[r2SCAN] Sr2Ag4In3Ga (space group P-4m2): lightness (L*) = 90, CIELAB a* = -4, b* = 12, C* = 13
[HSE06] wurtzite AlN (space group P6_3mc), Mg_Al-V_Al complex (remark: Mg_Al–v_Al(+2) can rearrange into a lower defect; the host may rearrange around Mg_Al–v_Al(+2); Mg_Al–v_Al can rearrange into a lower defect; v_Al can rearrange into a lower defect): binding energy (p-type limit, EF = Ev, energy released on pairing) = 0.53 eV
[r2SCAN] TiNb14Pt (space group Cmmm): plasma energy = 5.05 eV, vF,rms = 3.92 ×10⁵ m/s, product of resistivity and mean free path = 8.35 ×10⁻¹⁶ Ω m², ωp,min = 4.17 eV, maximum Drude plasma frequency = 6.16 eV, product of bulk resistivity and mean free path (ρ0λ) along the optimal axis = 5.70 ×10⁻¹⁶ Ω m²
[r2SCAN] YZr3Al8 (space group R3m): principal component of the electric field gradient at the yttrium site = -0.73 ×10²¹ V/m², η of the EFG at Y = 0.00
[r2SCAN] CaAg2Zn2 (space group I4/mmm): (ρλ)_max (worst transport axis) = 11.4 ×10⁻¹⁶ Ω m²
[r2SCAN] SrAlF6 (space group Fm-3m): Curie point = 58 K, mean-field ordering temperature = 152 K, ΘCW = 152 K, spin wave (SW) bandwidth WSW = 661 meV
[r2SCAN+rVV10 shifted to the HSE06 gap] CsCaVS4 (space group P2_1/m): refractive index (589 nm, nearly ⊥ ab plane) = 2.46, n (λ = 589 nm, E at 7° to a) = 2.58, refractive index n along [010] at λ = 589 nm = 2.58
[r2SCAN] Ta2CoNiIr2Zn2 (space group P-4m2): principal component of the electric field gradient at the tantalum site = -1.74 ×10²¹ V/m², η of the EFG at Ta = 0.80, abs(CQ) for Ta = 133 MHz, position of the highest-frequency peak in the tantalum NQR spectrum = 26.6 MHz, principal component of the electric field gradient at the zinc site = -0.16 ×10²¹ V/m², η of the EFG at Zn = 0.58
[r2SCAN+U] Bi2CoMnO6 (space group C2/c): root-mean-square displacement of manganese atoms along a at 298 K = 0.060 Å, b-axis RMS displacement of Mn at 298 K = 0.059 Å, rms displacement of Mn along c at 298 K = 0.058 Å, root-mean-square displacement of oxygen atoms along a at 298 K = 0.089 Å, b-axis RMS displacement of O at 298 K = 0.085 Å, rms displacement of O along c at 298 K = 0.087 Å
[r2SCAN] Hf2ZrNi (space group P4/mmm): atomic volume = 19.1 Å³/atom
[HSE06] AgInSnSe4 (space group I-4): theoretical electronic band gap = 1.56 eV [lab value: AgInSnSe4 (tetragonal): band gap 0.94 eV]
[Meep, on r2SCAN+rVV10] BiInS2 (space group Cmcm): WGP extinction ratio at 193 nm = 20.0 dB, wire grid polarizer transmission (193 nm) = 28 %
[r2SCAN] TiRu3P2 (space group Pmc21): stiffness coefficient c11 = 382 GPa, stiffness coefficient c12 = 194 GPa, stiffness coefficient c13 = 158 GPa, stiffness coefficient c22 = 471 GPa, stiffness coefficient c23 = 172 GPa, stiffness coefficient c33 = 330 GPa
[r2SCAN] Ti2Ta2NbC5 (space group R3m): average Bader volume per Ti atom = 8.0 Å³, average Bader volume per Ta atom = 10.6 Å³, average Bader volume per Nb atom = 10.7 Å³, average Bader volume per C atom = 12.0 Å³
[r2SCAN] Mn2Pd2Au3 (space group C2/m): Mn–Pd nearest-neighbor distance = 2.72 Å, NN Au–Au separation = 2.79 Å, Mn–Au nearest-neighbor distance = 2.81 Å
[r2SCAN] SrB2S4 (space group Cccm) (remark: without LO-TO splitting): maximum zone-center phonon frequency (no LO-TO splitting) = 794 cm⁻¹